Computed values

* LaYZr2O7 (Imma), electrons: r²SCAN + spin-orbit coupling highest power factor over relaxation time (300 K) 3.5 ×10¹⁰ W/(m K² s), highest power factor over relaxation time (600 K) 8.8 ×10¹⁰ W/(m K² s), highest power factor over relaxation time (900 K) 13 ×10¹⁰ W/(m K² s)
* BeCdSn2As4 (I-4, no. 82), holes: HSE06 + spin-orbit coupling highest power factor over relaxation time (with a coefficient of at least 100 microvolt per K, 300 K) 5.6 ×10¹⁰ W/(m K² s), highest power factor over relaxation time (with a coefficient of at least 100 microvolt per K, 600 K) 24 ×10¹⁰ W/(m K² s)
* BaZnF4 (Cmc21), electrons: HSE06 + spin-orbit coupling highest power factor over relaxation time (300 K) 3.0 ×10¹⁰ W/(m K² s), highest power factor over relaxation time (600 K) 8.3 ×10¹⁰ W/(m K² s), highest power factor over relaxation time (900 K) 15 ×10¹⁰ W/(m K² s)
* Ca3AsN (Pnma), holes: r²SCAN + spin-orbit coupling highest power factor over relaxation time (300 K) 6.2 ×10¹⁰ W/(m K² s), highest power factor over relaxation time (600 K) 20 ×10¹⁰ W/(m K² s), highest power factor over relaxation time (900 K) 34 ×10¹⁰ W/(m K² s)
* NaGaGe2O6 pyroxene, holes: HSE06 + spin-orbit coupling highest power factor over relaxation time (300 K) 12 ×10¹⁰ W/(m K² s), highest power factor over relaxation time (600 K) 20 ×10¹⁰ W/(m K² s), highest power factor over relaxation time (900 K) 21 ×10¹⁰ W/(m K² s)
* BaTiGeO5 (C2/c, no. 15), electrons: HSE06 + spin-orbit coupling highest power factor over relaxation time (300 K) 11 ×10¹⁰ W/(m K² s), highest power factor over relaxation time (600 K) 24 ×10¹⁰ W/(m K² s), highest power factor over relaxation time (900 K) 34 ×10¹⁰ W/(m K² s)
* BaSrO2 (P4/mmm), holes: r²SCAN + spin-orbit coupling highest power factor over relaxation time (with a coefficient of at least 100 microvolt per K, 300 K) 12 ×10¹⁰ W/(m K² s)
* YbB6 (ytterbium hexaboride) (Pm-3m, no. 221), electrons: r²SCAN + spin-orbit coupling (remark: The undoped crystal's own electrons and holes change the coefficient by 10 μV/K or more up to 10²¹ per cm³ at 300 K, up to 10²¹ at 600 K and up to 10²¹ at 900 K, and the second set's often at heavier doping and lower temperature too. Those values hang on the gap, and on giving electrons and holes the same relaxation time. r2SCAN usually makes a gap too narrow) highest power factor over relaxation time (300 K) 41 ×10¹⁰ W/(m K² s), highest power factor over relaxation time (600 K) 74 ×10¹⁰ W/(m K² s), highest power factor over relaxation time (900 K) 97 ×10¹⁰ W/(m K² s)
* BaIn (Cmcm, no. 63), electrons: r²SCAN + spin-orbit coupling (remark: The undoped crystal's own electrons and holes change the coefficient by 10 μV/K or more up to 10²¹ per cm³ at 300 K, up to 10²¹ at 600 K and up to 10²¹ at 900 K, and the second set's often at heavier doping and lower temperature too. Those values, of which some even have their sign reversed, hang on the overlap, and on giving electrons and holes the same relaxation time. r2SCAN can close a real gap. HSE06 gives these bands no gap) highest power factor over relaxation time (300 K) 2.6 ×10¹⁰ W/(m K² s), highest power factor over relaxation time (600 K) 5.8 ×10¹⁰ W/(m K² s), highest power factor over relaxation time (900 K) 7.7 ×10¹⁰ W/(m K² s)
* IrPTe (P2_13, no. 198), holes: HSE06 + spin-orbit coupling highest power factor over relaxation time (300 K) 17 ×10¹⁰ W/(m K² s), highest power factor over relaxation time (600 K) 46 ×10¹⁰ W/(m K² s), highest power factor over relaxation time (900 K) 67 ×10¹⁰ W/(m K² s)
* Bi2Te3 (dibismuth tritelluride) (R3m, no. 160), electrons: r²SCAN + spin-orbit coupling (remark: The undoped crystal's own electrons and holes change the coefficient by 10 μV/K or more up to 10¹⁸ per cm³ at 300 K, up to 10¹⁹ at 600 K and up to 10²⁰ at 900 K, and the second set's often at heavier doping and lower temperature too. Those values hang on the gap, and on giving electrons and holes the same relaxation time. r2SCAN usually makes a gap too narrow. HSE06 gives these bands a gap of 0.25 eV) highest power factor over relaxation time (with a coefficient of at least 100 microvolt per K, 600 K) 11 ×10¹⁰ W/(m K² s)
* Ba2HoTaO6 (I4/m), electrons: r²SCAN + spin-orbit coupling highest power factor over relaxation time (with a coefficient of at least 100 microvolt per K, 300 K) 19 ×10¹⁰ W/(m K² s)
* Pb9TiO11 (P4, no. 75), electrons: HSE06 + spin-orbit coupling highest power factor over relaxation time (300 K) 4.9 ×10¹⁰ W/(m K² s), highest power factor over relaxation time (600 K) 15 ×10¹⁰ W/(m K² s), highest power factor over relaxation time (900 K) 27 ×10¹⁰ W/(m K² s)
* Hg2SnSiP4 (I-4), electrons: r²SCAN + spin-orbit coupling (remark: The undoped crystal's own electrons and holes change the coefficient by 10 μV/K or more up to 10¹⁸ per cm³ at 900 K, and the second set's often at heavier doping and lower temperature too. Those values hang on the gap, and on giving electrons and holes the same relaxation time. r2SCAN usually makes a gap too narrow. HSE06 gives these bands a gap of 1.17 eV) highest power factor over relaxation time (300 K) 4.2 ×10¹⁰ W/(m K² s), highest power factor over relaxation time (600 K) 16 ×10¹⁰ W/(m K² s), highest power factor over relaxation time (900 K) 34 ×10¹⁰ W/(m K² s)
* Y(SeO3)F (P21/c), holes: HSE06 + spin-orbit coupling highest power factor over relaxation time (300 K) 15 ×10¹⁰ W/(m K² s), highest power factor over relaxation time (600 K) 21 ×10¹⁰ W/(m K² s), highest power factor over relaxation time (900 K) 21 ×10¹⁰ W/(m K² s)
* Na2S5 (Pnma), holes: HSE06 + spin-orbit coupling highest power factor over relaxation time (300 K) 11 ×10¹⁰ W/(m K² s), highest power factor over relaxation time (600 K) 18 ×10¹⁰ W/(m K² s), highest power factor over relaxation time (900 K) 22 ×10¹⁰ W/(m K² s)